Simulation summary

crystal  symmetry  functional  result
Ba2SrNBi  P4/mmm  LDA  unit-cell volume (Z = 1) 151.8 Å³
CuLuOS  Cmme  PBEsol  unit-cell volume 241.1 Å³; number of formula units Z 4
AlIrTiMg  F$\bar{4}$3m  mBEEF  cell volume 236.6 Å³; number of formula units Z 4
Cu$_{2}$Bi$_{2}$SrBaS$_{6}$  Amm2  optPBE-vdW  volume of the conventional unit cell 573.5 Å³; number of formula units Z 2
CsRb2Ag3BiSb  R3m  PET-OMat-S (machine-learned potential)  cell volume (hexagonal axes, Z = 3) 889.5 Å³
YIn$_{3}$Sc$_{4}$N$_{8}$  Pm  MACE-MPA-0 (machine-learned potential)  volume of the conventional unit cell 200.2 Å³; number of formula units Z 1
CoIr$_{2}$Ru$_{2}$  Immm  PET-OMat-S (machine-learned potential)  unit-cell volume (10 atoms) 135.1 Å³
In$_{2}$SeS  Cm  SevenNet-l3i5+D3(BJ) (machine-learned potential)  unit cell volume 901.9 Å³; number of formula units Z 8